Computed values

| Formula | Space group | Method | Remark | Result |
|---|---|---|---|---|
| Y$_{3}$GaTe$_{2}$ | Immm | r2SCAN | - | unit cell volume (12 atoms) 341.2 Å³ |
| Cs$_{2}$KMoBr$_{6}$ | Fm-3m | LDA | - | unit cell volume (40 atoms) 1294 Å³ |
| BeAg2TiSe4 | I-4 | PET-OMat-S (machine-learned potential) | - | unit cell volume (16 atoms) 380.8 Å³ |
| Sc6MnCu5 | Immm | r2SCAN | - | unit cell volume (Z = 2) 417.4 Å³ |
| Fe$_{3}$Co$_{2}$Pd$_{5}$ | C2/m | SevenNet-l3i5 (machine-learned potential) | - | unit cell volume 273.9 Å³; number of atoms in the cell 20 |
| Pb$_{3}$Sn$_{2}$O$_{7}$ | I4/mmm | optB88-vdW | - | unit cell volume (Z = 2) 365.6 Å³ |
| V3BC | P21/m | r2SCAN | - | unit cell volume (10 atoms) 101.0 Å³ |
| ReCrO6 | P4/mmm | PBEsol | doubtful | unit cell volume (Z = 1) 99.10 Å³; volume per atom 12.39 Å³ |
| K2Na2SSe | P4mm | Hartree-Fock | - | unit cell volume 178.5 Å³; number of formula units Z 1 |
| In$_{2}$GaAlS$_{6}$ | R3 | PET-OMat-S (machine-learned potential) | - | unit cell volume (hexagonal axes) 613.2 Å³; number of formula units Z 3; volume per atom 20.44 Å³ |
| PdVTe$_{6}$ | P-1 | r2SCAN+rVV10 | - | unit cell volume (8 atoms) 217.1 Å³ |
| Ti$_{8}$Ga$_{2}$C$_{4}$Bi$_{3}$ | R3m | r2SCAN | - | unit cell volume (hexagonal axes) 1793 Å³; number of atoms in the cell 102 |
| Mg$_{4}$BC | P3m1 | PET-OMat-S (machine-learned potential) | - | unit cell volume (Z = 1) 89.37 Å³ |
| W$_{4}$S$_{3}$Se$_{5}$ | P3m1 | HSE06+D3(BJ) | - | unit cell volume 217.2 Å³; number of formula units Z 1 |
| Cr$_{2}$MoO$_{9}$ | Cmmm | PBE | - | unit cell volume 328.6 Å³; number of atoms in the cell 24 |
| Ni$_{4}$RhGa | P-1 | r2SCAN | - | unit cell volume (Z = 2) 139.0 Å³ |
| K$_{3}$GeSe$_{3}$ | C2/m | PBEsol | - | unit cell volume (28 atoms) 863.3 Å³ |
| TaV$_{2}$C | P-3m1 | r2SCAN | - | unit cell volume 51.24 Å³; number of formula units Z 1; volume per atom 12.81 Å³ |
| Rh$_{3}$Sn$_{4}$ | P-1 | SevenNet-0 (machine-learned potential) | - | unit cell volume (Z = 1) 142.4 Å³ |
| SnGe | Cm | PET-MAD-S 1.6 (machine-learned potential) | - | unit cell volume 467.6 Å³; number of formula units Z 8 |
| YInO3 | C2/m | PBE | - | unit cell volume 290.7 Å³; number of formula units Z 4 |
| cubic GaSb | - | PBEsol | - | unit cell volume 228.3 Å³; number of atoms in the cell 8; volume per atom 28.54 Å³ |
| Ag$_{6}$Mo$_{10}$O$_{33}$ | P-1 | r2SCAN+rVV10 | - | unit cell volume 636.0 Å³; number of atoms in the cell 49; volume per atom 12.98 Å³ |
| Hf$_{2}$RhCu$_{3}$ | P4mm | MACE-MPA-0 (machine-learned potential) | - | unit cell volume (6 atoms) 93.29 Å³ |
| Mg$_{2}$Sb$_{3}$As | C2 | optB86b-vdW | - | unit cell volume 345.8 Å³; number of formula units Z 2 |
| antiperovskite Ca$_{3}$SnO | Pm-3m | PET-MAD-S 1.6 (machine-learned potential) | - | unit cell volume (5 atoms) 112.0 Å³ |
| Mg$_{2}$Ag$_{2}$PdSn | Cm | r2SCAN | - | unit cell volume 214.7 Å³; number of formula units Z 2 |
| Pt$_{5}$NiSnSi$_{2}$ | I-4m2 | PBEsol | - | unit cell volume 288.9 Å³; number of formula units Z 2 |
| InSn$_{2}$Sb | I-42d | r2SCAN+rVV10 | - | unit cell volume 563.5 Å³; number of atoms in the cell 16; volume per atom 35.22 Å³ |
| Sc$_{2}$Mg$_{2}$Ag$_{3}$Zn | P-4m2 | r2SCAN | - | unit cell volume (Z = 1) 148.5 Å³ |
| Ta$_{3}$Al$_{2}$N | P4$_{1}$32 | PBEsol | - | unit cell volume 339.6 Å³; number of formula units Z 4 |
| Ca$_{3}$Fe$_{2}$O$_{5}$ | Immm | r2SCAN+rVV10 | - | unit cell volume (Z = 2) 244.3 Å³; volume per atom 12.21 Å³ |